Computed values

r2SCAN predicts that SnCrRb₂Te₄ (space group I222, No. 23) has an atomic volume of 36.9 Å³/atom.